Simulation summary

r2SCAN predicts that Au₁₄AgGe (space group Amm2, #38) has an E_above_hull of 46 meV/atom, a cohesive energy (E_coh) of 3.39 eV per atom, a DOS at the Fermi level of 0.36 per eV per atom, an unrenormalized Sommerfeld coefficient γ_0 of 13.4 mJ/(mol K²), a density of 17.37 g/cc and a formation energy per atom including spin-orbit coupling of 0.032 eV per atom.
r2SCAN gives ZnCuPdTi (space group F4̄3m, #216) an E_above_hull of 43 meV/atom, a cohesive energy (E_coh) of 3.91 eV per atom, a DOS at the Fermi level of 0.78 per eV per atom, an unrenormalized Sommerfeld coefficient γ_0 of 7.40 mJ/(mol K²) and a density of 8.39 g/cc.
r2SCAN+rVV10 predicts that Bi₂Eu₂Ba₂O (space group I4/mmm, #139) has an E_above_hull of 0.0 meV/atom, a cohesive energy (E_coh) of 4.24 eV per atom, a DOS at the Fermi level of 0.07 per eV per atom, an unrenormalized Sommerfeld coefficient γ_0 of 1.12 mJ/(mol K²), a density of 7.38 g/cc and a formation energy per atom including spin-orbit coupling of -1.775 eV per atom.
r2SCAN gives Ag4Au5Al (space group P4/mmm) an E_above_hull of 14 meV/atom, a cohesive energy (E_coh) of 3.36 eV per atom, a DOS at the Fermi level of 0.24 per eV per atom, an unrenormalized Sommerfeld coefficient γ_0 of 5.7 mJ/(mol K²), a density of 14 g/cc and a formation energy per atom including spin-orbit coupling of -0.138 eV per atom.
r2SCAN gives PdFe₂Y₆ (space group Immm, #71) an E_above_hull of 94 meV/atom, a cohesive energy (E_coh) of 4.36 eV per atom, a DOS at the Fermi level of 0.81 per eV per atom, an unrenormalized Sommerfeld coefficient γ_0 of 17.19 mJ/(mol K²) and a density of 5.55 g/cc.
r2SCAN predicts that BaAgGa3 (space group I4mm) has an E_above_hull of 29 meV/atom, a cohesive energy (E_coh) of 3.09 eV per atom, a DOS at the Fermi level of 0.39 per eV per atom, an unrenormalized Sommerfeld coefficient γ_0 of 4.65 mJ/(mol K²) and a density of 6.57 g/cc.
r2SCAN predicts that La3Mg2Ga (space group Cmmm) has an E_above_hull of 31 meV/atom, a cohesive energy (E_coh) of 3.30 eV per atom, a DOS at the Fermi level of 0.99 per eV per atom, an unrenormalized Sommerfeld coefficient γ_0 of 14.04 mJ/(mol K²) and a density of 4.97 g/cc.
r2SCAN predicts that Ga₂Co₃Mn₃ (space group Pmmm, #47) has an E_above_hull of 41 meV/atom, a cohesive energy (E_coh) of 3.90 eV per atom, a DOS at the Fermi level of 0.53 per eV per atom, an unrenormalized Sommerfeld coefficient γ_0 of 10.08 mJ/(mol K²) and a density of 7.82 g/cc.
r2SCAN gives Pd₂IrSc₃ (space group P4/mmm, #123) an E_above_hull of 13 meV/atom, a cohesive energy (E_coh) of 5.55 eV per atom, a DOS at the Fermi level of 0.52 per eV per atom, an unrenormalized Sommerfeld coefficient γ_0 of 7.44 mJ/(mol K²), a density of 8.59 g/cc and a formation energy per atom including spin-orbit coupling of -0.975 eV per atom.
r2SCAN predicts that Rh₂MoV (space group P4/mmm, #123) has an E_above_hull of 43 meV/atom, a cohesive energy (E_coh) of 5.58 eV per atom, a DOS at the Fermi level of 0.84 per eV per atom, an unrenormalized Sommerfeld coefficient γ_0 of 7.92 mJ/(mol K²) and a density of 10.5 g/cc.
r2SCAN predicts that ZnCo₂Fe (space group P4/mmm, #123) has an E_above_hull of 100 meV/atom, a cohesive energy (E_coh) of 3.94 eV per atom, a DOS at the Fermi level of 0.40 per eV per atom, an unrenormalized Sommerfeld coefficient γ_0 of 3.80 mJ/(mol K²) and a density of 8.57 g/cc.
r2SCAN+rVV10 predicts that K4Ce3ThSe8 (space group R-3m) has an E_above_hull of 16 meV/atom, a cohesive energy (E_coh) of 4.76 eV per atom, a DOS at the Fermi level of 0.69 per eV per atom, an unrenormalized Sommerfeld coefficient γ_0 of 26.1 mJ/(mol K²), a density of 4.84 g/cc and a formation energy per atom including spin-orbit coupling of -1.962 eV per atom.
r2SCAN predicts that Ir₂BaP₂ (space group C2/c, #15) has an E_above_hull of 0.0 meV/atom, a cohesive energy (E_coh) of 5.62 eV per atom, a DOS at the Fermi level of 0.26 per eV per atom, an unrenormalized Sommerfeld coefficient γ_0 of 3.05 mJ/(mol K²), a density of 9.70 g/cc and a formation energy per atom including spin-orbit coupling of -0.997 eV per atom.
r2SCAN gives HfCd₂BiO₆ (space group R3, #146) an E_above_hull of 70 meV/atom, a cohesive energy (E_coh) of 4.69 eV per atom, a DOS at the Fermi level of 0.15 per eV per atom, an unrenormalized Sommerfeld coefficient γ_0 of 3.6 mJ/(mol K²), a density of 8.62 g/cc and a formation energy per atom including spin-orbit coupling of -1.856 eV per atom.
r2SCAN gives L10 PdFe (space group P4/mmm, #123) an E_above_hull of 3 meV/atom, a cohesive energy (E_coh) of 4.50 eV per atom, a DOS at the Fermi level of 0.61 per eV per atom, an unrenormalized Sommerfeld coefficient γ_0 of 2.86 mJ/(mol K²) and a density of 9.84 g/cc.
r2SCAN predicts that IrCrNbTi (space group F4̄3m, #216) has an E_above_hull of 104 meV/atom, a cohesive energy (E_coh) of 5.86 eV per atom, a DOS at the Fermi level of 0.27 per eV per atom, an unrenormalized Sommerfeld coefficient γ_0 of 2.52 mJ/(mol K²), a density of 10.77 g/cc and a formation energy per atom including spin-orbit coupling of -0.431 eV per atom.